formula & symmetry & case & functional & remark & result \\
\hline
CuHgH2F8 & P-1 & - & r²SCAN+rVV10 & - & saturation magnetisation μ_0M_s 0.029 T; Fermi-level spin polarization -63 % \\
Sc$_3$Sn$_3$Si$_2$ & P-62m & +3.6% shear strain between [1-100] and [11-20] & r2SCAN meta-GGA & - & D(E) averaged from about 0.2 eV below to about 0.2 eV above E$_F$ 0.481 states/eV per atom; strain-induced change in total energy -0.874 meV atom⁻¹; shearing stress 0.069 GPa \\
Al$_2$SiTe & I-42d & at 600 K & r²SCAN+rVV10 & - & lattice heat conductivity 7.2 W/m·K; lattice thermal conductivity κ$_l$ in the absence of isotopic disorder 7.4 W/m·K; lattice contribution to the thermal conductivity with 100 nm grains 3.7 W/m·K; phonon thermal diffusivity 4.7 mm²/s; volumetric specific heat at constant volume 1.53 MJ/(m³ K); mode-heat-capacity-weighted average anharmonic linewidth as a percentage of frequency 1.7 \\
CdZnTe$_2$ (100) [P-4m2] [zincblende (110)] covered by GaSb (110) [F-43m], lattice match 3 & - & - & r²SCAN+rVV10 with HSE06 band edges & this method missed its lab check & valence band step from CdZnTe$_2$ to GaSb 0.74 eV; conduction band step from CdZnTe$_2$ to GaSb -0.17 eV \\
alpha-Ti(HPO$_4$)$_2$·H$_2$O & - & - & r²SCAN+rVV10 & - & V$_{zz}$ at the Ti nucleus -0.38 ×10²¹ V/m²; EFG asymmetry (Ti) 0.30; Ti NQCC (absolute value) 2.25 MHz; highest NQR transition frequency for Ti 0.477 MHz \\
ScHfZr2As4 & P2/m & - & r2SCAN meta-GGA & - & mean Bader charge on scandium atoms 1.62 e; mean Bader charge on hafnium atoms 1.78 e; mean Bader charge on zirconium atoms 1.68 e; mean Bader charge on arsenic atoms -1.69 e \\
C (0001) [P6$_3$/mmc]/SrGa$_2$Te$_4$ (110) [Cccm], lattice match 2 & - & - & r²SCAN+rVV10 with HSE06 band edges & this method failed a lab check: a barrier's change between two metals on one substrate & E$_c$ − E$_F$ at the interface -0.0394 eV; E$_F$ − E$_v$ at the interface 0.886 eV \\
Ag$_2$TaNbO$_6$ & P2$_1$2$_1$2 & - & HSE06 hybrid DFT & - & computed E$_{gap}$ 3.20 eV \\
C$_2$H$_5$KN$_3$O$_3$PS$_2$ & P-1 & conduction electrons & r²SCAN + spin-orbit coupling & The electrons are so heavy that they may hop rather than move in bands, which the calculation assumes & thermoelectric power (TEP) at 600 K with doping of 1e+18 per cubic centimetre -732 μV/K; thermoelectric power (TEP) at 600 K with doping of 1e+19 per cubic centimetre -534 μV/K; thermoelectric power (TEP) at 600 K with doping of 1e+20 per cubic centimetre -335 μV/K; thermoelectric power (TEP) at 600 K with doping of 1e+21 per cubic centimetre -134 μV/K \\
RuSb$_{12}$O$_{20}$ & I23 & - & r2SCAN meta-GGA & - & crystal density 6.25 g/cm³; energy relative to competing phases 145 meV atom⁻¹; energy of cohesion 4.09 eV/atom \\
TiVCrMn & P4mm & - & r2SCAN meta-GGA & - & Im ε$_{inter}$ at ħω = 0.5 eV 52; Im ε$_{inter}$ at ħω = 0.75 eV 39; Im ε$_{inter}$ at ħω = 1 eV 27; Im ε$_{inter}$ at ħω = 1.25 eV 28; Im ε$_{inter}$ at ħω = 1.5 eV 21; Im ε$_{inter}$ at ħω = 2 eV 16 \\
keithconnite (Pd$_{20}$Te$_7$) & - & - & r2SCAN meta-GGA & - & plasma frequency 2.27 eV; rms Fermi velocity ⟨v_F²⟩^(1/2) 2.67 ×10⁵ m/s; ρ$_{0λ}$ product 27.7 ×10⁻¹⁶ Ω m²; lowest Drude plasma frequency 2.12 eV; largest intraband plasma frequency 2.54 eV; product of bulk resistivity and mean free path (ρ$_{0λ}$) along the optimal axis 22.0 ×10⁻¹⁶ Ω m² \\
Mn$_2$CoZn & P4mm & - & r²SCAN + spin-orbit coupling & - & Co orbital moment for magnetization along the c axis 0.047 Bohr magnetons; μ$_{orb}$ of Co (spins ∥ a) 0.053 Bohr magnetons \\
MnNiRuGe & F-43m & - & r2SCAN meta-GGA & - & Im ε$_{inter}$ at ħω = 3 eV 15; Im ε$_{inter}$ at ħω = 5 eV 9.6 \\
LaSF (001) [P4/nmm]/Rb$_2$TeCl$_6$ (110) [Fm-3m] & - & - & r²SCAN+rVV10 & - & work of separation 0.310 J/m^2; shortest distance across the interface 2.54 Å; dipole potential step across the interface 0.444 eV \\
La$_2$RuRh$_3$P$_4$ & P-4m2 & - & r2SCAN meta-GGA & - & Im ε$_{inter}$ at ħω = 3 eV 12; Im ε$_{inter}$ at ħω = 5 eV 9.6 \\
(110) FeNiSi$_4$ surface & I4$_1$/amd & no spin & r2SCAN meta-GGA & - & surface energy σ 1.76 J/m^2 \\
TiI2Cl & Amm2 & - & r²SCAN+U+rVV10 & elastically unstable & C11 51.4 GPa; C12 2.9 GPa; C13 5.7 GPa; C22 19.5 GPa; C23 3.4 GPa; C33 20.8 GPa \\
Mg$_3$HgO$_4$ & Pmn2$_1$ & - & GW (G0W0@r²SCAN) & - & computed minimum direct band gap 3.33 eV; VBM quasiparticle weight Z 0.74; Z(CBM) 0.80; computed E$_g$ (with SOC) 3.19 eV; computed direct gap E$_g$,dir with spin-orbit coupling included 3.31 eV \\
MoSe$_2$ (0001) [P6$_3$/mmc]/Bi$_2$OS$_2$ (001) [P4/nmm] & - & - & r²SCAN+rVV10 & - & work of separation 0.37 J/m^2; shortest distance across the interface 3.68 Å; dipole potential step across the interface 0.03 eV \\
Ag$_5$CuSn$_2$ & Fmm2 & Zn dopant on an Ag site (site 2 of 5), 1 in 20 & DFT (PBEsol) & - & D(E) averaged from about 0.4 eV below to about 0.4 eV above E$_F$ 0.257 states/eV per atom \\
KTbS$_2$ & R-3m & Tb vacancy defect & r²SCAN+rVV10 with HSE06 band edges & further charges may be stable; 4f levels left out & charge-state transition level (3+/+) referenced to the VBM 0.41 eV; charge-state transition level (3+/+) under the CBM 2.79 eV; charge-state transition level (+/2-) referenced to the VBM 1.15 eV; charge-state transition level (+/2-) under the CBM 2.04 eV; charge-state transition level (2-/3-) referenced to the VBM 1.62 eV; charge-state transition level (2-/3-) under the CBM 1.58 eV \\
Cs$_2$UO$_4$ & I4/mmm & - & r2SCAN meta-GGA & - & highest polar LO phonon frequency 757 1/cm \\
BSiPN4 & R3 & +4.5% biaxial strain in the (10-10) plane & DFT (PBEsol) & - & lowest optical phonon frequency at Γ (imaginary shown as negative) 243.5 1/cm; average high-frequency dielectric constant 3.918; mean long-wavelength refractive index 1.979 \\
rhombohedral Al4C3 & R-3m & Be on Al's site, site 6c at 0 0 0.29 & r²SCAN with HSE06 band edges & - & charge-state transition level (0/-) referenced to the VBM 0.09 eV; charge-state transition level (0/-) under the CBM 2.07 eV \\
SBr & Aea2 & at 4 GPa & r²SCAN+D3(BJ) & - & lowest optical phonon frequency at Γ (imaginary shown as negative) 47.70 1/cm \\
BaYbCdSb2 & Cmc21 & - & r²SCAN+rVV10 & - & N_5d(E$_F$) of Ba in states/(eV·Ba atom) 0.014; N_5d(E$_F$) of Yb in states/(eV·Yb atom) 0.012; N_4f(E$_F$) of Yb in states/(eV·Yb atom) 1.26; N_4d(E$_F$) of Cd in states/(eV·Cd atom) 0.00; N_5s(E$_F$) of Sb in states/(eV·Sb atom) 0.00; N_5p(E$_F$) of Sb in states/(eV·Sb atom) 0.011 \\
Hf$_3$Zr$_2$C$_2$ & Cm & - & r²SCAN, from the Fermi surface & - & mean plasma frequency 1.74 eV \\
Ba3Al4O9 & P-1 & O vacancy, site 2i at 0.04 0.79 0.37 & DD-RSH-CAM & further charges may be stable & charge-state transition level (2+/+) referenced to the VBM 4.79 eV; charge-state transition level (2+/+) under the CBM 2.68 eV; charge-state transition level (+/0) referenced to the VBM 4.98 eV; charge-state transition level (+/0) under the CBM 2.49 eV \\
Fe$_{13}$Ir$_3$ & Pm-3m & - & r2SCAN meta-GGA & - & computed E$_{gap}$ 0.00 eV \\
Ag$_2$CdO$_4$ & I4$_1$/amd & at 600 K & r2SCAN meta-GGA & - & frequency below which phonons contribute 50% of κ$_L$ in 100 nm grains 103 1/cm; frequency below which phonons contribute 90% of κ$_L$ in 100 nm grains 235 1/cm \\
Mg$_2$Ag$_4$Sn & Immm & - & r2SCAN meta-GGA & - & plasma frequency 6.29 eV; rms Fermi velocity ⟨v_F²⟩^(1/2) 9.80 ×10⁵ m/s; ρ$_{0λ}$ product 12.9 ×10⁻¹⁶ Ω m²; lowest Drude plasma frequency 5.78 eV; largest intraband plasma frequency 6.54 eV; product of bulk resistivity and mean free path (ρ$_{0λ}$) along the optimal axis 11.8 ×10⁻¹⁶ Ω m² \\